DFT results

Within DFT-r2SCAN, La5Ru2Pt [I4/mcm] is found to have a field gradient Vzz (Ru) of -5.88 ×10²¹ V/m², a field gradient's asymmetry (Ru) of 0.32, a quadrupole coupling size (Ru) of 65.4 MHz and a highest NQR line (Ru) of 19.2 MHz.
Au8Ga2Si [C2/m] was studied in DFT-r2SCAN, where its field gradient Vzz (Ga) equals -3.30 ×10²¹ V/m², its field gradient's asymmetry (Ga) equals 0.39, its quadrupole coupling size (Ga) equals 13.6 MHz, its highest NQR line (Ga) equals 7.00 MHz, its field gradient Vzz (Si) equals 2.52 ×10²¹ V/m² and its field gradient's asymmetry (Si) equals 0.67.
RbAg2OsBr8 [P-1] was studied in r²SCAN+rVV10, where its field gradient Vzz (Rb) equals -2.62 ×10²¹ V/m², its field gradient's asymmetry (Rb) equals 0.30, its quadrupole coupling size (Rb) equals 8.44 MHz, its highest NQR line (Rb) equals 4.28 MHz, its field gradient Vzz (Ag) equals -3.66 ×10²¹ V/m² and its field gradient's asymmetry (Ag) equals 0.88.
Pd2PtZn [P4/mmm] was studied in DFT-r2SCAN, where its field gradient Vzz (Pd) equals -1.74 ×10²¹ V/m², its quadrupole coupling size (Pd) equals 27.8 MHz, its highest NQR line (Pd) equals 8.02 MHz, its field gradient Vzz (Zn) equals 1.13 ×10²¹ V/m² and its field gradient's asymmetry (Zn) equals 0.00.
Within DFT-r2SCAN, Na2Pt3O8 [C2/m] is found to have a field gradient Vzz (Na) of -0.49 ×10²¹ V/m², a field gradient's asymmetry (Na) of 0.77, a quadrupole coupling size (Na) of 1.23 MHz and a highest NQR line (Na) of 0.671 MHz.
Within r²SCAN+rVV10, C13H10CdFNO5 [P-1] is found to have a field gradient Vzz (F) of 27.3 ×10²¹ V/m² and a field gradient's asymmetry (F) of 0.17.
Within r²SCAN+U+rVV10, NH4FePO4·H2O [Pc] is found to have a field gradient Vzz (P) of 1.93 ×10²¹ V/m² and a field gradient's asymmetry (P) of 0.80.
KSnCl3 [Pnma] was studied in r²SCAN+rVV10, where its field gradient Vzz (K) equals 1.25 ×10²¹ V/m², its field gradient's asymmetry (K) equals 0.77, its quadrupole coupling size (K) equals 1.82 MHz, its highest NQR line (K) equals 0.995 MHz, its field gradient Vzz (Sn) equals -16.6 ×10²¹ V/m² and its field gradient's asymmetry (Sn) equals 0.27.
Within DFT-r2SCAN, Ca2LaMg2 [Cmcm] is found to have a field gradient Vzz (La) of 0.85 ×10²¹ V/m², a field gradient's asymmetry (La) of 0.34, a quadrupole coupling size (La) of 4.21 MHz and a highest NQR line (La) of 0.893 MHz.
Within DFT-r2SCAN, Ti4Ta2WMo2 [P-1] is found to have a field gradient Vzz (Ta) of -4.17 ×10²¹ V/m², a field gradient's asymmetry (Ta) of 0.69, a quadrupole coupling size (Ta) of 320 MHz, a highest NQR line (Ta) of 65.0 MHz, a field gradient Vzz (W) of -7.74 ×10²¹ V/m² and a field gradient's asymmetry (W) of 0.74.
TiPt7Si2 [I4/mmm] was studied in DFT-r2SCAN, where its field gradient Vzz (Ti) equals -0.37 ×10²¹ V/m², its field gradient's asymmetry (Ti) equals 0.00, its quadrupole coupling size (Ti) equals 2.24 MHz, its highest NQR line (Ti) equals 0.480 MHz and its field gradient's asymmetry (Si) equals 0.00.
Within DFT-r2SCAN, Y3CuGa2 [Pnma] is found to have a field gradient Vzz (Cu) of 7.10 ×10²¹ V/m², a field gradient's asymmetry (Cu) of 0.17, a quadrupole coupling size (Cu) of 37.8 MHz and a highest NQR line (Cu) of 19.0 MHz.
Within DFT-r2SCAN, CaRhGa2 [Cmcm] is found to have a field gradient Vzz (Ca) of -2.79 ×10²¹ V/m², a field gradient's asymmetry (Ca) of 0.87, a quadrupole coupling size (Ca) of 2.76 MHz, a highest NQR line (Ca) of 0.543 MHz, a field gradient Vzz (Rh) of 5.15 ×10²¹ V/m² and a field gradient's asymmetry (Rh) of 0.29.
KBa2PaS5 [Immm] was studied in r²SCAN+rVV10, where its field gradient Vzz (K) equals 1.04 ×10²¹ V/m², its field gradient's asymmetry (K) equals 0.57, its quadrupole coupling size (K) equals 1.52 MHz, its highest NQR line (K) equals 0.801 MHz, its field gradient Vzz (Ba) equals -7.06 ×10²¹ V/m² and its field gradient's asymmetry (Ba) equals 0.44.
Within DFT-r2SCAN, Cs4BaV6O18 [R3c] is found to have a field gradient Vzz (Ba) of 1.71 ×10²¹ V/m², a field gradient's asymmetry (Ba) of 0.00, a quadrupole coupling size (Ba) of 9.77 MHz and a highest NQR line (Ba) of 4.89 MHz.
Within DFT-r2SCAN, YScO2S [P2_1/m] is found to have a field gradient Vzz (S) of -2.00 ×10²¹ V/m², a field gradient's asymmetry (S) of 0.99, a quadrupole coupling size (S) of 3.35 MHz and a highest NQR line (S) of 1.93 MHz.
Sc4NiIrCu2 [R-3m] was studied in DFT-r2SCAN, where its field gradient Vzz (Cu) equals -0.33 ×10²¹ V/m², its field gradient's asymmetry (Cu) equals 0.00, its quadrupole coupling size (Cu) equals 1.76 MHz and its highest NQR line (Cu) equals 0.880 MHz.
TiMn2AlC2 [P63/mmc] was studied in DFT-r2SCAN, where its field gradient Vzz (C) equals 0.01 ×10²¹ V/m².
Within DFT-r2SCAN, ZrTi2Ir3 [P4/mmm] is found to have a field gradient Vzz (Zr) of -6.02 ×10²¹ V/m², a field gradient's asymmetry (Zr) of 0.00, a quadrupole coupling size (Zr) of 25.6 MHz, a highest NQR line (Zr) of 7.69 MHz, a field gradient Vzz (Ti) of 1.08 ×10²¹ V/m² and a field gradient's asymmetry (Ti) of 0.00.
Na3PuTi2Te6 [C2/m] was studied in r²SCAN+rVV10, where its field gradient Vzz (Ti) equals 5.57 ×10²¹ V/m², its field gradient's asymmetry (Ti) equals 0.14, its quadrupole coupling size (Ti) equals 33.2 MHz and its highest NQR line (Ti) equals 7.11 MHz.
La2Ni15Au2 [R-3m] was studied in DFT-r2SCAN, where its field gradient Vzz (La) equals 3.46 ×10²¹ V/m², its field gradient's asymmetry (La) equals 0.00, its quadrupole coupling size (La) equals 17.2 MHz and its highest NQR line (La) equals 3.69 MHz.
Within r²SCAN+rVV10, CsErCdTe3 [Cmcm] is found to have a field gradient Vzz (Cs) of 3.51 ×10²¹ V/m², a field gradient's asymmetry (Cs) of 0.21, a quadrupole coupling size (Cs) of 0.291 MHz, a highest NQR line (Cs) of 0.062 MHz, a field gradient Vzz (Cd) of -5.00 ×10²¹ V/m² and a field gradient's asymmetry (Cd) of 0.44.
ZnPdRh2O6 [Cmmm] was studied in DFT-r2SCAN, where its field gradient Vzz (Zn) equals 8.32 ×10²¹ V/m², its field gradient's asymmetry (Zn) equals 0.12, its quadrupole coupling size (Zn) equals 24.5 MHz, its highest NQR line (Zn) equals 7.34 MHz, its field gradient Vzz (Rh) equals 8.00 ×10²¹ V/m² and its field gradient's asymmetry (Rh) equals 0.82.
Rb3Cr(OH)6 [R-3c] was studied in r²SCAN+U, where its field gradient Vzz (Rb) equals 7.05 ×10²¹ V/m², its field gradient's asymmetry (Rb) equals 0.52, its quadrupole coupling size (Rb) equals 22.8 MHz, its highest NQR line (Rb) equals 11.9 MHz, its field gradient Vzz (Cr) equals -0.077 ×10²¹ V/m² and its field gradient's asymmetry (Cr) equals 0.00.